[DFT (r2SCAN)] fingerite (Cu11V6O26), at T = 300 K: 50% thermal conductivity accumulation frequency at 100 nm grain size = 55 cm-1, 90% thermal conductivity accumulation frequency at 100 nm grain size = 209 cm-1
[r2SCAN+U] Nd3FeO6 (space group Cmc21), at 300 K: 50% thermal conductivity accumulation frequency at 100 nm grain size = 61 cm-1, 90% thermal conductivity accumulation frequency at 100 nm grain size = 184 cm-1
[r2SCAN+U] PdF2-type cobalt fluoride, at T = 600 K: 50% thermal conductivity accumulation frequency at 100 nm grain size = 94 cm-1, 90% thermal conductivity accumulation frequency at 100 nm grain size = 231 cm-1
[r2SCAN+U] Li2CrVO4 (space group No. 12), at T = 600 K: 50% thermal conductivity accumulation frequency at 100 nm grain size = 151 cm-1, 90% thermal conductivity accumulation frequency at 100 nm grain size = 461 cm-1
[DFT (r2SCAN)] KBaPO4 (space group Pnma), at 300 K: 50% thermal conductivity accumulation frequency at 100 nm grain size = 52 cm-1, 90% thermal conductivity accumulation frequency at 100 nm grain size = 194 cm-1
[r2SCAN+rVV10] AgCuIn2Te4 (space group No. 121), at T = 300 K: 50% thermal conductivity accumulation frequency at 100 nm grain size = 37 cm-1, 90% thermal conductivity accumulation frequency at 100 nm grain size = 79 cm-1
[r2SCAN+rVV10] RbGdTe4 (space group P4/nbm), at 300 K: 50% thermal conductivity accumulation frequency at 100 nm grain size = 39 cm-1, 90% thermal conductivity accumulation frequency at 100 nm grain size = 82 cm-1
[DFT (r2SCAN)] InAl3(BO3)4 (space group No. 155), at T = 300 K: 50% thermal conductivity accumulation frequency at 100 nm grain size = 166 cm-1, 90% thermal conductivity accumulation frequency at 100 nm grain size = 357 cm-1
[DFT (r2SCAN)] Y2MoO6 (space group No. 15), at T = 300 K: 50% thermal conductivity accumulation frequency at 100 nm grain size = 72 cm-1, 90% thermal conductivity accumulation frequency at 100 nm grain size = 251 cm-1
[r2SCAN+rVV10] Ga2TeS4 (space group No. 87), at T = 600 K: 50% thermal conductivity accumulation frequency at 100 nm grain size = 58 cm-1, 90% thermal conductivity accumulation frequency at 100 nm grain size = 142 cm-1
[r2SCAN+U] MnTiO3 (manganese(II) titanate) (space group No. 161), at T = 300 K: 50% thermal conductivity accumulation frequency at 100 nm grain size = 107 cm-1, 90% thermal conductivity accumulation frequency at 100 nm grain size = 282 cm-1
[r2SCAN+rVV10] MgInGaSe4 (space group No. 82), at T = 300 K: 50% thermal conductivity accumulation frequency at 100 nm grain size = 43 cm-1, 90% thermal conductivity accumulation frequency at 100 nm grain size = 88 cm-1
[DFT (r2SCAN)] orthorhombic AIS, at T = 300 K: 50% thermal conductivity accumulation frequency at 100 nm grain size = 28 cm-1, 90% thermal conductivity accumulation frequency at 100 nm grain size = 95 cm-1
[DFT (r2SCAN)] RbInP2O7 (rubidium indium pyrophosphate) (space group No. 14), at T = 300 K: 50% thermal conductivity accumulation frequency at 100 nm grain size = 55 cm-1
[r2SCAN+U] Sr8Fe2Ru2O13 (space group No. 12), at T = 600 K: 50% thermal conductivity accumulation frequency at 100 nm grain size = 66 cm-1, 90% thermal conductivity accumulation frequency at 100 nm grain size = 246 cm-1
[r2SCAN+U] spinel cobalt(II) orthosilicate, at T = 600 K: 50% thermal conductivity accumulation frequency at 100 nm grain size = 116 cm-1, 90% thermal conductivity accumulation frequency at 100 nm grain size = 286 cm-1